DFT results

When CdNi2O6Te (#146) is calculated with r2SCAN, the total spin moment is 0.00 μB per formula unit.

When Y2CrTeO8 (Cmmm) is calculated with r2SCAN (remark: another spin order may be lower), the total spin moment is 2.00 μB per formula unit.

We ran WC on NiO6Ti2Zn (#146) (remark: another spin order may be lower) and found that its total spin moment is 2.0 μB per formula unit.

When VAs (vanadium monoarsenide) (#63) is calculated with r2SCAN, the total spin moment is 0.00 μB per formula unit.

When CuF3 (copper trifluoride) (#12) is calculated with r2SCAN+D3(BJ) (remark: other calculations of this phase find no net moment), the total spin moment is 2.0 μB per formula unit.

When Er2Ir15Ta3 (#123) is calculated with r2SCAN (remark: 4f moments left out), the total spin moment is 0.00 μB per formula unit.

When AlC4LiN8Sr2 (#121) is calculated with r2SCANh, the total spin moment is 0.00 μB per formula unit.

We ran AM05 on MnCu2In (Fm-3m) and found that its total spin moment is 3.69 μB per formula unit.

When D03 Fe3Ga (Fm-3m) is calculated with SCAN, the total spin moment is 7.59 μB per formula unit.

When Co3Si7 (Im-3m) is calculated with r2SCAN, the total spin moment is 0.00 μB per formula unit.

We ran r2SCAN on BaZrO2 (P42/mmc) and found that its total spin moment is 0.00 μB per formula unit.

When Cu3Sn (#63) is calculated with r2SCAN, the total spin moment is 0.00 μB per formula unit.

When Ni4Pt3 (#71) is calculated with WC, the total spin moment is 3.71 μB per formula unit.

When CrPbPt6 (#123) is calculated with revTPSS (remark: another spin order may be lower), the total spin moment is 2.91 μB per formula unit.

We ran mBJ on Hf2MoO8Zr (#38) (remark: another spin order may be lower) and found that its total spin moment is 2.00 μB per formula unit.

When NiTeO4 (P21/c) is calculated with r2SCAN+U, the total spin moment is 0.00 μB per formula unit.

We ran r2SCAN on GeMgNa2O4 (#7) and found that its total spin moment is 0.00 μB per formula unit.

We ran r2SCAN on BeRh2Si (#225) and found that its total spin moment is 0.00 μB per formula unit.

We ran r2SCAN+U on O9Rb3ThU2 (#156) and found that its total spin moment is 1.00 μB per formula unit.

When Ba2CrF6 (#14) is calculated with r2SCAN+U (remark: the magnetic order is undecided), the total spin moment is 4.00 μB per formula unit.

We ran r2SCAN+rVV10 on KSbS2 (C2/c) and found that its total spin moment is 0.00 μB per formula unit.

We ran r2SCAN on LaCuAl6 (P4/mmm) and found that its total spin moment is 0.00 μB per formula unit.

We ran r2SCAN+rVV10 on C2IPr2 (#15) (remark: 4f moments left out) and found that its total spin moment is 0.00 μB per formula unit.

We ran r2SCAN on Eu2O2(SO4) (europium oxysulfate) (#121) and found that its total spin moment is 12.00 μB per formula unit.